First-principles data

Task: estimate the r2SCAN result for Cs2Zr(PO4)2 in #164.
Answer: electron density of states mass 2.3 m_e, effective density of conduction states at 300 K 8.8e+19 per cm³, distance to the next conduction band 0.24 eV, hole mass 7.7 m_e, hole density of states mass 23 m_e and effective density of valence states at 300 K 2.8e+21 per cm³

Task: estimate the r2SCAN+rVV10 result for Sn2PoS6 in #162.
Answer: electron density of states mass 1.6 m_e, effective density of conduction states at 300 K 5e+19 per cm³, distance to the next conduction band 0.00 eV, hole mass 1.4 m_e, hole density of states mass 2.6 m_e and effective density of valence states at 300 K 1e+20 per cm³